DFT results

crystal & space group & case & method & remark & result \\
\hline
ordered Ga$_{0.7}$Al$_{0.3}$ & P-1 & Sn incorporated on the Ga sublattice (site 4 of 4), 1-in-28 replacement & r2SCAN & doubtful: it includes the strain energy of another functional's geometry & substitution energy 0.46 eV \\
Hf4AuC2Bi & P-6m2 & - & r2SCAN & metallic, and in good metals electrons carry most of the heat & B/G ratio 2.47; longitudinal elastic wave velocity (v$_l$) 4.11 km s⁻¹; transverse speed of sound 2.11 km s⁻¹; Debye sound velocity v$_D$ 2.36 km s⁻¹; Debye temperature 272 K; minimum phonon thermal conductivity 0.70 W/m·K \\
Amm2 BaTiO$_3$(100)/P-3m1 CaZn$_2$P$_2$(0001) junction & - & - & r2SCAN+rVV10 & - & W$_{sep}$ 0.855 J/m2; shortest nearest-neighbor distance across the interface 2.00 Å; interface dipole barrier -0.445 eV \\
RhIn on ZnO(0001) & - & - & r2SCAN with HSE06 band edges & this method failed its lab check & n-type Schottky barrier height -0.12 eV; p-type Schottky barrier height 2.62 eV \\
Ta$_5$W$_{17}$GeSb & P4mm & - & r2SCAN & - & crystal density 17.82 g/cm³; energy relative to competing phases 177 meV per atom; E$_{coh}$ 7.50 eV per atom; DOS at E$_F$ 0.61 per eV per atom \\
C$_{12}$H$_{20}$N$_6$O$_2$ & P-1 & - & r2SCAN+rVV10 shifted to the HSE06 gap & - & index of refraction at 25° to the b-axis for a wavelength of 589 nm 1.53; refractive index at 589 nm for light polarized nearly perpendicular to the ab plane 1.73; 589 nm refractive index along an indicatrix axis inclined at 29° to a 1.75 \\
BaCuScTeS2 & Cmcm & - & r2SCAN+rVV10 & - & main component V$_{zz}$ of the EFG tensor at Ba 3.78 ×10²¹ V/m²; EFG asymmetry parameter η at the Ba site 0.46; magnitude of e²qQ/h at the Ba site 21.6 MHz; highest zero-field quadrupole resonance frequency of the Ba nuclei 11.2 MHz; main component V$_{zz}$ of the EFG tensor at Cu 2.39 ×10²¹ V/m²; EFG asymmetry parameter η at the Cu site 0.54 \\
NbNi$_2$Fe & P4/mmm & - & PBEsol & - & electronic density of states near the Fermi level (within about 0.2 eV) 1.002 states/eV per atom; average v$_F$ 2.540 10⁵ m/s; spin polarization near E$_F$ -49.47 %; maximum spin magnetic moment on a single atom 2.224 Bohr magnetons; E$_{MCA}$ (positive: easy axis, negative: easy plane) -0.083 meV per atom; volumetric magnetocrystalline anisotropy K$_{mc}$ (positive for easy axis, negative for easy plane) -1.062 MJ/m³ \\
MnSnF6 & R-3 & - & r2SCAN+U & - & absolute value of the spin moment μ$_S$ at the Mn site (SOC included) 4.27 Bohr magnetons \\
I-42d CuInSe2(101) on P63/mmc MoSe2(0001) & - & - & r2SCAN+rVV10 & - & W$_{sep}$ 0.23 J/m2; shortest nearest-neighbor distance across the interface 2.49 Å; interface dipole barrier 0.23 eV \\
Ca$_2$FeTaO$_6$ & P2$_1$/m & - & r2SCAN+U & - & elastic stiffness constant C$_{46}$ 0.3 GPa \\
Ba2Sr2Mg3 & R-3m & - & r2SCAN & - & main component V$_{zz}$ of the EFG tensor at Ba 4.57 ×10²¹ V/m²; EFG asymmetry parameter η at the Ba site 0.00; magnitude of e²qQ/h at the Ba site 26.1 MHz; highest zero-field quadrupole resonance frequency of the Ba nuclei 13.0 MHz; main component V$_{zz}$ of the EFG tensor at Sr -3.18 ×10²¹ V/m²; EFG asymmetry parameter η at the Sr site 0.00 \\